r2SCAN meta-GGA run on Mg3Al11 in Immm finished: density of states at the Fermi energy = 0.39 per eV per atom
r2SCAN meta-GGA run on KTlCrO4 in Cmcm finished: m_e* = 1.10 m0
r2SCAN+rVV10 run on C36H42O2 in P-1 finished: splitting of the top two valence bands = 1.00 eV
r2SCAN meta-GGA run on Sc3Hf2Al3 in Immm finished: scandium 3d density of states at the Fermi energy per eV per scandium atom = 0.57, hafnium 5d density of states at the Fermi energy per eV per hafnium atom = 0.88, aluminum 3p density of states at the Fermi energy per eV per aluminum atom = 0.19
r2SCAN meta-GGA run on Mg2Pt2Al3 in C2/m finished: shear modulus = 59.4 GPa, modulus of elasticity in tension = 150 GPa, Poisson ratio = 0.26, crystal density = 7.19 g cm⁻³, bulk modulus = 102 GPa, A_U = 0.95
DFT (PBEsol) run on Ca2CdH6 in Fm-3m (remark: doubtful: the gap is so narrow that the bands may be inverted) finished: hole effective mass (harmonic mean over directions) = 0.169 m0
r2SCAN+rVV10 with HSE06 band edges run on NbS4 in C2/c, Cl on S's site, site 8f at 0.01 0.15 0.02, in the growth that favours it most (remark: further charges may be stable) finished: formation energy with the Fermi level at midgap = 0.66 eV
r2SCAN meta-GGA run on AcAl(PO4)2 in C2/m finished: shortest P–O distance = 1.50 Å, shortest Al–O distance = 1.81 Å, shortest Ac–O distance = 2.60 Å